Calculated properties

We ran r2SCAN+U on ZnNiSiO4 in Cmcm and found that its Pugh ratio (K/G) is 2.33, its longitudinal elastic wave velocity (vl) is 7.34 km s⁻¹, its shear sound velocity is 3.83 km s⁻¹, its vm is 4.29 km s⁻¹, its θD is 589 K and its amorphous limit of the lattice thermal conductivity is 1.8 W/(m K).
We ran r²SCAN on tetragonal NiPdPt₂ in P4/mmm, No. 123 (remark: metallic, and in good metals electrons carry most of the heat) and found that its Pugh ratio (K/G) is 2.53, its longitudinal elastic wave velocity (vl) is 4.64 km s⁻¹, its shear sound velocity is 2.36 km s⁻¹, its vm is 2.65 km s⁻¹, its θD is 326 K and its amorphous limit of the lattice thermal conductivity is 0.89 W/(m K).